Simulation summary

Mn2CsFrBr6 (space group P-6m2) by r2SCAN (remark: not the ground state) → cell volume 338.4 Å³, number of formula units Z 1
Al2Mg2SbN5 (space group P21) by r2SCAN+rVV10 → cell volume 240.4 Å³, number of formula units Z 2
CsCl-type nickel monosilicide by PBEsol → cell volume 22.08 Å³, number of atoms in the cell 2
VMnB6 (space group Cm) by PBEsol → cell volume 118.1 Å³, number of atoms in the cell 16, volume per atom 7.379 Å³
chromous oxide (space group P42/mmc) by r2SCAN+U → cell volume 47.00 Å³, number of atoms in the cell 4, volume per atom 11.75 Å³
CdZn4O5 (space group C2/m) by PBEsol → cell volume (20 atoms) 207.1 Å³
ordered Mg0.5Zn0.5O (space group C2/m) by PBEsol → cell volume (16 atoms) 152.7 Å³, volume per atom 9.547 Å³
Sn2ZrHfAs2 (space group P4mm) by optB88-vdW → cell volume 133.8 Å³, number of formula units Z 1